Computed values

BeTe (F-43m, cubic)
functional: r²SCAN
electron polaron coupling constant α: 0.224
binding energy of the electron polaron: 14 meV
e⁻ polaron eff. mass: 0.39 m₀
hole Fröhlich coupling constant: 0.236
polaron binding energy E_p (holes): 15 meV
polaron-renormalized hole effective mass: 0.46 m₀

B6F2O11Sr3 (P2_1, monoclinic)
functional: r²SCAN
electron polaron coupling constant α: 3.27
binding energy of the electron polaron: 205 meV
e⁻ polaron eff. mass: 1.2 m₀
hole Fröhlich coupling constant: 17.4
average LO phonon energy: 60 meV

CdGaAsS (R3m)
functional: r²SCAN
electron polaron coupling constant α: 0.177
binding energy of the electron polaron: 6.3 meV
e⁻ polaron eff. mass: 0.078 m₀
hole Fröhlich coupling constant: 0.411
polaron binding energy E_p (holes): 15 meV
polaron-renormalized hole effective mass: 0.48 m₀

BeN4P2 (R-3, rhombohedral)
functional: r²SCAN
electron polaron coupling constant α: 1.27
binding energy of the electron polaron: 169 meV
hole Fröhlich coupling constant: 1.28
polaron binding energy E_p (holes): 171 meV
average LO phonon energy: 131 meV

O6Si2Sn (C2/c, monoclinic)
functional: r²SCAN
electron polaron coupling constant α: 1.92
binding energy of the electron polaron: 151 meV
e⁻ polaron eff. mass: 0.72 m₀
hole Fröhlich coupling constant: 6.91
average LO phonon energy: 77 meV

AsF10Nb (P-1, triclinic)
functional: r2SCAN+rVV10 and r2SCAN
electron polaron coupling constant α: 16.7
hole Fröhlich coupling constant: 27.0
average LO phonon energy: 44 meV

As2K3LaO8 (P2_1, monoclinic)
functional: r²SCAN
electron polaron coupling constant α: 3.36
binding energy of the electron polaron: 153 meV
e⁻ polaron eff. mass: 1.1 m₀
average LO phonon energy: 43 meV

BiLuO3 (R-3, rhombohedral)
functional: r²SCAN
electron polaron coupling constant α: 2.31
binding energy of the electron polaron: 140 meV
e⁻ polaron eff. mass: 1.3 m₀
hole Fröhlich coupling constant: 4.67
polaron binding energy E_p (holes): 297 meV
average LO phonon energy: 59 meV

KZn2(HPO4)(PO4) (P-1)
functional: r²SCAN
electron polaron coupling constant α: 3.11
binding energy of the electron polaron: 167 meV
e⁻ polaron eff. mass: 1.0 m₀
hole Fröhlich coupling constant: 12.7
average LO phonon energy: 51 meV

Ba2S4Sn (P2_1/c, monoclinic)
functional: r2SCAN+rVV10 and r2SCAN
electron polaron coupling constant α: 2.05
binding energy of the electron polaron: 51 meV
e⁻ polaron eff. mass: 0.69 m₀
average LO phonon energy: 24 meV

SnH5C2PO3 (Cc, monoclinic)
functional: r2SCAN+rVV10 and r2SCAN
electron polaron coupling constant α: 4.28
binding energy of the electron polaron: 180 meV
average LO phonon energy: 40 meV

ordered Ba0.25Sr0.75O (Pm-3m, cubic)
functional: r²SCAN
electron polaron coupling constant α: 2.95
binding energy of the electron polaron: 159 meV
e⁻ polaron eff. mass: 1.0 m₀
hole Fröhlich coupling constant: 5.10
polaron binding energy E_p (holes): 285 meV
average LO phonon energy: 52 meV

alpha-AlLiO2 (R-3m, rhombohedral)
functional: r²SCAN
electron polaron coupling constant α: 2.20
binding energy of the electron polaron: 222 meV
e⁻ polaron eff. mass: 0.82 m₀
hole Fröhlich coupling constant: 4.77
polaron binding energy E_p (holes): 503 meV
average LO phonon energy: 98 meV

TeO3 (Pnna)
functional: r²SCAN
electron polaron coupling constant α: 1.39
binding energy of the electron polaron: 102 meV
e⁻ polaron eff. mass: 0.57 m₀
hole Fröhlich coupling constant: 3.76
polaron binding energy E_p (holes): 284 meV
polaron-renormalized hole effective mass: 8.4 m₀

N2OSrW (Pca2_1, orthorhombic)
functional: r²SCAN
electron polaron coupling constant α: 1.64
binding energy of the electron polaron: 105 meV
average LO phonon energy: 64 meV

Al2Ca5N8Si2 (Pbcn, orthorhombic)
functional: r²SCAN
electron polaron coupling constant α: 2.57
binding energy of the electron polaron: 165 meV
e⁻ polaron eff. mass: 2.1 m₀
hole Fröhlich coupling constant: 3.29
polaron binding energy E_p (holes): 216 meV
average LO phonon energy: 62 meV

Ruddlesden-Popper Ba3S7Zr2 (I4/mmm, tetragonal)
functional: r2SCAN+rVV10 and r2SCAN
electron polaron coupling constant α: 1.51
binding energy of the electron polaron: 53 meV
e⁻ polaron eff. mass: 0.46 m₀
hole Fröhlich coupling constant: 2.37
polaron binding energy E_p (holes): 84 meV
polaron-renormalized hole effective mass: 1.4 m₀

Cu2O (Pn-3m)
functional: r²SCAN
electron polaron coupling constant α: 0.178
binding energy of the electron polaron: 10 meV
e⁻ polaron eff. mass: 0.97 m₀
hole Fröhlich coupling constant: 0.195
polaron binding energy E_p (holes): 11 meV
polaron-renormalized hole effective mass: 1.6 m₀

K2Mo3O10 (C2/c)
functional: r²SCAN
electron polaron coupling constant α: 17.0
hole Fröhlich coupling constant: 11.1
average LO phonon energy: 40 meV

O5Sc2Ti (Cmc2_1, orthorhombic)
functional: r²SCAN
electron polaron coupling constant α: 4.78
binding energy of the electron polaron: 435 meV
hole Fröhlich coupling constant: 3.15
polaron binding energy E_p (holes): 278 meV
average LO phonon energy: 84 meV

CsLiSO3·2H2O (Cm)
functional: r²SCAN
electron polaron coupling constant α: 6.01
hole Fröhlich coupling constant: 11.8
average LO phonon energy: 36 meV

BaB12H12 (P31c)
functional: r²SCAN
electron polaron coupling constant α: 2.65
binding energy of the electron polaron: 59 meV
e⁻ polaron eff. mass: 1.1 m₀
average LO phonon energy: 21 meV

Bi2ClNdO4 (P4/mmm, tetragonal)
functional: r²SCAN
electron polaron coupling constant α: 1.59
binding energy of the electron polaron: 73 meV
e⁻ polaron eff. mass: 0.40 m₀
hole Fröhlich coupling constant: 3.27
polaron binding energy E_p (holes): 154 meV
polaron-renormalized hole effective mass: 2.6 m₀

ordered Ba0.5Sr1.5Si (Pmc2_1, orthorhombic)
functional: r²SCAN
electron polaron coupling constant α: 0.457
binding energy of the electron polaron: 11 meV
e⁻ polaron eff. mass: 0.21 m₀
hole Fröhlich coupling constant: 0.597
polaron binding energy E_p (holes): 14 meV
polaron-renormalized hole effective mass: 0.30 m₀